Formula, Symmetry, Theory, Result
KTlAsSe3, Pmmn, r2SCAN+rVV10, "lightness (L*) 54; CIE 1976 a* coordinate 0.00; b* 0.00; CIE 1976 a,b chroma 0.00"
CuC₁₀N₂H₆I₄Cl₂, "P1̄, triclinic", r2SCAN+rVV10, B/G 2.23; v_l 2.48 km/s; transverse wave speed c_T 1.31 km/s; average elastic wave velocity v_m 1.47 km/s; Debye temperature 169 K; glass limit of κ_lat 0.42 W/m-K